Sc₂Ge (P4/nmm, no. 129) by r²SCAN (remark: the magnetic order is undecided) -> total spin moment 0.1 μB per formula unit